Q: What does PBEsol, with HSE06's band energies give for hexagonal sodium hydride [P63/mmc] (carriers: holes)?
A: The hole mobility along the highest-mobility axis (full matrix elements) is 77 cm²/Vs, the ab-plane hole mobility μ_h for tetragonal, trigonal or hexagonal symmetry is 41 cm²/Vs, the hole mobility parallel to the c axis of a uniaxial crystal is 77 cm²/Vs, the hole weighted mobility μ_w (mobility × DOS mass^(3/2)) is 120 cm²/Vs, the momentum scattering time of holes is 32 fs and the acoustic-phonon contribution to the hole resistivity, to the nearest 5% is 15 %.

Q: What does PBEsol, with HSE06's band energies give for zinc-blende BeS [F-43m] (carriers: holes)?
A: The hole mobility along the highest-mobility axis (full matrix elements) is 140 cm²/Vs, the hole weighted mobility μ_w (mobility × DOS mass^(3/2)) is 230 cm²/Vs, the momentum scattering time of holes is 63 fs, the fraction of hole resistivity due to acoustic-phonon scattering is 25 % and the hole density-of-states effective mass (HSE06 bands) is 1.37 m_e.

Q: What does PBEsol, with HSE06's band energies give for cubic RaLiH3 [Pm-3m] (carriers: holes)?
A: The hole mobility along the highest-mobility axis (full matrix elements) is 390 cm²/Vs, the hole weighted mobility μ_w (mobility × DOS mass^(3/2)) is 390 cm²/Vs, the momentum scattering time of holes is 100 fs, the fraction of hole resistivity due to acoustic-phonon scattering is 30 % and the hole density-of-states effective mass (HSE06 bands) is 1.01 m_e.